r2SCAN + SOC gives SrBe(OH)4 (I4_1/acd) a valence-band spin splitting of 0.00 meV, an α (VB spin splitting) of 0.00 eV Å, a conduction-band spin splitting Δc of 0.00 meV and a spin-splitting parameter α of the conduction band of 0.00 eV Å.
r²SCAN predicts that Ti4Cr2Al3C3 (C2/c) has a shortest Cr–C distance of 2.00 Å, a shortest Ti–C distance of 2.08 Å and a dNN(Al–Al) of 2.75 Å.
phonons alone in r2SCAN, at 300 K predicts that Cr3Tc2C4 (P6_3/mmc) has an electron λ_mfp (300 K, r2SCAN, any SOC correction applied) of 9.1 nm and an electron-phonon resistivity ρe-ph at T = 300 K of 13.06 uOhm cm.
r2SCAN0 predicts that Cd2Zn2S3Se (Cmm2) (+3.6% [010] uniaxial strain, lateral dimensions fixed) has a calculated Eg^dir of 2.983 eV.
r2SCAN+rVV10 gives Rb3Y3NbS8 (R-3m) a conduction-band effective mass of 2.20 m_e.
r²SCAN predicts that LaRhS3 (Pnma) has a La 5d electron count per atom (filled states) of 1.8, a La 4f electron count per atom (filled states) of 0.2, a band center ε_4f − E_VBM of occupied La states of -2.17 eV, a Rh 4d electron count per atom (filled states) of 7.8, a band center ε_4d − E_VBM of occupied Rh states of -2.71 eV and a S 3p electron count per atom (filled states) of 4.5.
optB88-vdW predicts that MoN2F4 (P-1) has a total magnetic moment per atom of 0.29 μ_B/atom.
r2SCAN+rVV10 gives C8H7BF3K (Pca2_1) a K0 of 10 GPa.